RbVF6 [R-3] by r2SCAN, harmonic -> upper-to-lower edge frequency ratio of the lowest phonon band gap (r2SCAN, 1 if no gap) 1.3, ZPVE (r²SCAN) 53.1 meV per atom, r²SCAN-calculated S_vib at 298 K 232.8 J/(mol K)
tetragonal Cu3Ta [P4/nmm, no. 129] by r2SCAN, harmonic -> upper-to-lower edge frequency ratio of the lowest phonon band gap (r2SCAN, 1 if no gap) 1, ZPVE (r²SCAN) 29.0 meV per atom, r²SCAN-calculated S_vib at 298 K 139.2 J/(mol K)